Na2NpMoO6 (P21/c) | r2SCAN+U | E_hull 177 meV per atom | crystallographic density D_x 6.31 g cm⁻³
Tl4CdV5O15Cl (P4) | r2SCAN meta-GGA | E_hull 0.0 meV per atom | atomisation energy per atom 5.06 eV atom⁻¹ | crystallographic density D_x 5.30 g cm⁻³ | ΔE_f with SOC -2.081 eV atom⁻¹
InS (R-3m) | r2SCAN meta-GGA | E_hull 107 meV per atom | atomisation energy per atom 3.28 eV atom⁻¹ | crystallographic density D_x 5.13 g cm⁻³; vs expt.: InS (orthorhombic, Pnnm): density 5.2 g/cm³ (298 K)
Ca2GeSiN4 (I-4) | r2SCAN meta-GGA | E_hull 16 meV per atom | atomisation energy per atom 5.10 eV atom⁻¹ | crystallographic density D_x 3.92 g cm⁻³
K2WO3S (C2/m) | r2SCAN meta-GGA | E_hull 0.0 meV per atom | atomisation energy per atom 5.10 eV atom⁻¹ | crystallographic density D_x 3.95 g cm⁻³ | ΔE_f with SOC -2.071 eV atom⁻¹
Rb6AmO6 (R-3) | r2SCAN meta-GGA | E_hull 0.0 meV per atom | atomisation energy per atom 3.56 eV atom⁻¹ | crystallographic density D_x 5.06 g cm⁻³ | ΔE_f with SOC -1.789 eV atom⁻¹
C2H9B7Sb2 (Pna21) | r2SCAN+rVV10 | E_hull 133 meV per atom | atomisation energy per atom 4.32 eV atom⁻¹ | crystallographic density D_x 2.68 g cm⁻³ | ΔE_f with SOC -0.008 eV atom⁻¹
AcBeGeH (P3m1) | r2SCAN meta-GGA | E_hull 0.0 meV per atom | atomisation energy per atom 4.07 eV atom⁻¹ | crystallographic density D_x 7.34 g cm⁻³ | ΔE_f with SOC -0.680 eV atom⁻¹